First-principles data

We ran r2SCAN on CuGeHgNaSSe3 (P1) and found that its volume of the unit cell is 198.6 Å³ and its number of atoms in the cell is 8.
We ran PBEsol on WVC2 (tungsten vanadium carbide) (R3m) and found that its volume of the unit cell (hexagonal axes, 12 atoms) is 142.6 Å³.
When the Fe-Co-Mn-Ni compound FeCoMnNi (Pmmm) is calculated with PBEsol, the volume of the unit cell is 41.47 Å³, the number of formula units Z is 1 and the volume per atom is 10.37 Å³.
We ran SevenNet-l3i5 (machine-learned potential) on W3GaC (tungsten gallium carbide) (Pm-3m) and found that its volume of the unit cell is 72.25 Å³ and its number of formula units Z is 1.